Simulation summary

crystal	symmetry	theory	DOS at EF [per eV per atom]
LaZn2AsN	No. 63	r²SCAN	0.14
Y2MgSb4	No. 115	r²SCAN+rVV10	0.25
YZr2Si2	No. 127	r²SCAN	0.86
Sc3Ni2Si3	Cmcm	r²SCAN	0.31
LaHfCo6B4	No. 47	r²SCAN	0.21
Zr3FeIr2Ga2Al	Cm	r²SCAN	0.26
CrNi6Zn	No. 123	r²SCAN	0.90
PaSe5	No. 63	r²SCAN+rVV10	0.10
Ca2MnVO6	No. 2	r²SCAN+U	0.016
Au4In3Sn3	Cm	r²SCAN	0.32
Ba2Ag4Ga3Al	No. 115	r²SCAN	0.59
HfCoNi2	No. 123	r²SCAN	0.52
Ni5CoSe12	C2/m	r²SCAN+rVV10	0.29
CoPt	No. 8	r²SCAN	0.71
Sc2PdIn	No. 123	r²SCAN	0.60
Mg2Pd9Sb	P4/mmm	r²SCAN	0.82
Ti2CoRh	No. 123	r²SCAN	0.75
La4Ni3Sn8	No. 25	r²SCAN	0.45
Fe9Ir3B4	No. 6	r²SCAN	0.50
CaMn6AlGe5	No. 8	r²SCAN	0.40
SrIr2PdGa4	No. 166	r²SCAN	0.37
WFe4Pt	No. 216	r²SCAN	0.70
Hf3CrAl3Ge2	No. 189	r²SCAN	0.68
TiFe6Ga6	No. 71	r²SCAN	0.42
Ba3Ni2P4	No. 12	r²SCAN	0.42
Zr2W4Zn3C3	No. 15	r²SCAN	0.38
δ-MoN	P63mc	r²SCAN	0.34
LaRh2B2C	No. 139	r²SCAN	0.33
La2AgZn	No. 225	r²SCAN	1.06
Ag8Zn2Al	No. 12	r²SCAN	0.25
AgSb6Te10	No. 166	r²SCAN+rVV10	0.27
YAuGa	No. 12	r²SCAN	0.33